Sn24Ge7O36(CO4) in P1
functional: r²SCANh
unit cell volume: 1200 Å³
number of atoms in the cell: 72

Mn3Sn in No. 194
functional: SevenNet-l3i5 (machine-learned potential)
unit cell volume: 114.0 Å³
number of atoms in the cell: 8

VIr in No. 141
functional: LDA
unit cell volume (Z = 4): 105.5 Å³
volume per atom: 13.19 Å³

Al2CO in P-4m2
functional: r2SCAN
unit cell volume: 44.26 Å³
number of formula units Z: 1
volume per atom: 11.06 Å³

Pt3AgGa2 in No. 123
functional: r2SCAN
unit cell volume (6 atoms): 91.38 Å³
volume per atom: 15.23 Å³

KVS2 in No. 166
functional: r2SCAN
unit cell volume (hexagonal axes, Z = 3): 249.8 Å³
volume per atom: 20.82 Å³

WMoN in No. 10
functional: MACE-MPA-0 (machine-learned potential)
unit cell volume (Z = 2): 71.62 Å³

Mg4RhCu2Ag in No. 166
functional: r2SCAN
unit cell volume (hexagonal axes, 24 atoms): 377.4 Å³
volume per atom: 15.73 Å³

NaB5C10N5 in No. 8
functional: r2SCAN
unit cell volume (Z = 2): 411.6 Å³

Fe2Ir in No. 12
functional: PBEsol
unit cell volume: 145.6 Å³
number of atoms in the cell: 12
volume per atom: 12.13 Å³

CsLaIn2Br6 in R3
functional: r2SCAN
unit cell volume (hexagonal axes, 30 atoms): 1291 Å³

Fe4Ti2O9 in P1
functional: r2SCAN
unit cell volume (30 atoms): 307.2 Å³

ZnAg3 in P63/mmc
functional: SevenNet-l3i5 (machine-learned potential)
unit cell volume: 137.2 Å³
number of formula units Z: 2

LaOI in No. 166
functional: r2SCAN
unit cell volume (hexagonal axes, 18 atoms): 505.8 Å³

GdRu2 in No. 194
functional: r2SCAN
unit cell volume: 214.8 Å³
number of atoms in the cell: 12

BaSc2ZrO6 in No. 123
functional: SevenNet-0+D3(BJ) (machine-learned potential)
unit cell volume (Z = 1): 129.9 Å³

L12 NbAl3
functional: HSE06
unit cell volume (Z = 1): 62.64 Å³

KCuMnCl6 in No. 5
functional: r²SCAN+U+rVV10
unit cell volume: 464.4 Å³
number of atoms in the cell: 18

HgCr2Se4 in Fd-3m
functional: LAK
unit cell volume (Z = 8): 1334 Å³

wurtzite BeO
functional: PBEsol
unit cell volume (4 atoms): 27.55 Å³

CaSc2Hf2N5 in No. 12
functional: r2SCAN
unit cell volume (20 atoms): 239.2 Å³

ZrCl3 in Pnma
functional: r²SCAN+D4
unit cell volume: 377.4 Å³
number of formula units Z: 4

PrEuTiO4 in No. 7
functional: r²SCAN+U
unit cell volume (Z = 4): 388.4 Å³

BaSrGa4O8 in No. 162
functional: r2SCAN
unit cell volume: 203.9 Å³
number of formula units Z: 1